Computed values

We ran SevenNet-l3i5 (machine-learned potential) on In2O3 (C2/m, #12) and found that its volume of the conventional unit cell is 275.9 Å³ and its number of atoms in the cell is 20.